DFT results

Formula; Space group; Theory; Remark; Result
TiWN2 (titanium tungsten nitride); No. 123; AM05; -; volume of the conventional unit cell (Z = 1) 38.41 Å³
Hf2S3Te; P3m1; vdW-DF-C09; -; cell volume (6 atoms) 137.2 Å³
CuAu-I-type PtMn; -; PBEsol; doubtful: the run may have ended in a false, metastable or unconverged electronic or spin state; "volume of the conventional unit cell 27.91 Å³; number of atoms in the cell 2; volume per atom 13.96 Å³"
K4Na2SbBi; P-6m2; r²SCAN; -; "unit cell volume 308.1 Å³; number of formula units Z 1; volume per atom 38.51 Å³"